Computed values

rhombohedral Ba3Rh6PtB2 in #166
functional: r²SCAN
electrons per atom (filled shells, B 2p): 2.3
band centre from the Fermi level (filled shells, B 2p): -3.98 eV

half-Heusler ZrPdGe in #216
functional: r²SCAN
bulk modulus: 142 GPa